DFT results

compound & space group & functional & surface formation energy [J/m2] \\
\hline
monoclinic Sc$_7$Ti$_2$TaN$_{10}$ (102) surface & No. 12 & r2SCAN & 1.5 \\